TiCuSn [P63mc] / DFT-r2SCAN / theoretical band gap 0.00 eV
LaNdCu2O2S2 [P4mm] / DFT-HSE06 (remark: 4f levels left out) / theoretical band gap 2.87 eV
Nb2TeSe3 [P-6m2] / DFT-HSE06 / theoretical band gap 0.00 eV
Tl2ICl [Amm2], -0.5% biaxial strain in the (001) plane / DFT-HSE06 / theoretical band gap 2.26 eV
HfAs2O6F2 [P-3m1], in the HfP2O6F2 lattice / TASK / theoretical band gap 6.08 eV
SrVF6 [P-1] / DFT-HSE06 / theoretical band gap 3.30 eV
TaNbO4 [P21] / DFT-HSE06 / theoretical band gap 1.12 eV
wurtzite MgTe / B1WC / theoretical band gap 3.29 eV [experiment: band gap = 3.49 eV (β, wurtzite, direct)]